DFT results

formula & space group & case & method & result \\
\hline
CsB$_3$O$_5$ & P2$_1$2$_1$2$_1$ & gap: HSE06, wavelength: 589, thickness: 500 & r2SCAN with independent particles and HSE06's gap & polarization-dependent absorption edge shift 0.13 eV; α at λ = 589 nm 0.00 per μm; high-frequency dielectric constant ε$_∞$ in the independent-particle approximation 2.45; V$_d$ 78.6 \\
chalcopyrite In$_{0.5}$Ga$_{0.5}$P & - & gap: HSE06, wavelength: 589, thickness: 500 & r2SCAN+rVV10 with independent particles and HSE06's gap & polarization-dependent absorption edge shift 0.02 eV; α at λ = 589 nm 1.25 per μm; theoretical maximum solar cell efficiency for a film 500 nm thick 19.8 %; high-frequency dielectric constant ε$_∞$ in the independent-particle approximation 9.08 \\
orthorhombic As$_2$O$_5$ & - & gap: G0W0, wavelength: 230, thickness: 500 & r2SCAN with independent particles and G0W0's gap & polarization-dependent absorption edge shift 0.16 eV; α at λ = 230 nm 0.34 per μm; high-frequency dielectric constant ε$_∞$ in the independent-particle approximation 3.10; V$_d$ 54.4 \\
K$_2$SnO$_3$ & Pnma & gap: HSE06, wavelength: 589, thickness: 500 & r2SCAN with independent particles and HSE06's gap & polarization-dependent absorption edge shift 0.44 eV; α at λ = 589 nm 0.00 per μm; high-frequency dielectric constant ε$_∞$ in the independent-particle approximation 2.94; V$_d$ 30.9 \\